orthorhombic KBaBiSb2 (space group Imm2) was studied in r2SCAN+rVV10, where its principal EFG component Vzz at Bi equals -123.39 10²¹ V/m², its ηQ(Bi) equals 0.21 and its highest pure quadrupole resonance frequency of bismuth-209 equals 209.1 MHz. MgTi4C2Se (space group P-6m2) was studied in r2SCAN, where its crystal density equals 4.55 g/cc, its cohesion energy equals 5.64 eV per atom and its DOS at EF equals 0.354 per eV per atom. Within r2SCAN+rVV10, rhombohedral KTa(BO3)2 (space group R-3) is found to have a cell volume per atom of 12.2 Å³/atom. Within a learned potential, harmonic, on a structure that the potential relaxed and DFT didn't, tetragonal Ag2GaTe2I (space group I-4m2) (element: Ag) is found to have a wavenumber of the lowest-lying q = 0 optical phonon computed with an ML potential (negative for an unstable mode) of 23 cm⁻¹, a highest Γ-point phonon frequency without LO-TO splitting (machine-learning potential) of 234 cm⁻¹, a minimum phonon frequency over cell-doubling q-points with a machine-learned interatomic potential (negative values denote imaginary frequencies) of 14 cm⁻¹, a most negative phonon frequency (MLIP, 0 if no imaginary modes) of 0 cm⁻¹, a MLIP maximum phonon frequency of 239 cm⁻¹ and a mean phonon frequency ⟨ω⟩ (MLIP) of 105 cm⁻¹. Within LDA, orthorhombic LiC (space group Immm) (+0.8% biaxial strain in the (001) plane) is found to have an elastic strain energy of 0.253 meV per atom and a mean in-plane stress (negative in compression) of 1.089 GPa. Within r2SCAN+D3(BJ)-ATM, α-anhydrous magnesium chloride (space group R-3m) is found to have an ε(0) of 5.2. Na2Al2O(BO3)2 (space group P312) was studied in r2SCAN, of the electrons alone, at long wavelengths, where its n equals 1.545 and its optical birefringence equals 0.076. Within DD-r2SCANH with spin-orbit coupling, rhombohedral Ti2Ru3Sb2 (space group R3m) is found to have a DD-r²SCANH direct–fundamental gap difference Eg,dir − Eg of 0.39 eV.